DFT results

Calculations on C14H8CuF4N4O4 (space group P-1, #2) with r2SCAN+rVV10 yield a magnetic moment of 1.00 μB/formula unit.
With r²SCAN, we obtain for EuRu2Ge2 (space group I4/mmm) a magnetic moment of 6.94 μB/formula unit.
With r²SCAN, we obtain for MgAgSb (space group P4/mmm, #123) a magnetic moment of 0.00 μB/formula unit.
Calculations on Mn2FePd9 (space group P4/mmm, #123) with r2SCAN+rVV10 (remark: another spin order may be lower) yield a magnetic moment of 14.66 μB/formula unit.
With r2SCAN+U, we obtain for MnFe2CrO6 (space group P1, #1) a magnetic moment of 3.0 μB/formula unit.
Calculations on Sr6Mn2TiGe3O18 (space group Pmmm, #47) with r²SCAN yield a magnetic moment of 0.00 μB/formula unit.
With r2SCAN+U, we obtain for LiVSi2O6 clinopyroxene (space group C2/c, #15) a magnetic moment of 0.00 μB/formula unit.
With r2SCAN+rVV10, we obtain for Y2NiSnSe6 (space group Pbcn) a magnetic moment of 0.00 μB/formula unit.